1. yttrium fluorosulfide in Pnma, #62: r2SCAN mean Bader basin volume (Y) 13.5 Å³, mean Bader basin volume (S) 33.7 Å³, mean Bader basin volume (F) 14.3 Å³
2. Y$_{5}$HfIr$_{6}$ in Cmmm, #65: r2SCAN energy of formation -0.88 eV per atom
3. Pb$_{3}$ZnSe$_{2}$Te$_{2}$ in R3m, #160: RS-DDH calculated band gap 1.03 eV
4. barium phosphide(332) in Ia$\bar{3}$, #206, Ba-terminated, with Ba, a half-occupied layer of P, Ba$_{2}$P$_{2}$, Ba$_{3}$P$_{2}$ (out of Ba$_{5}$P$_{2}$) and Ba beneath, from the bulk band edges: HSE06 surface ionization energy 2.92 eV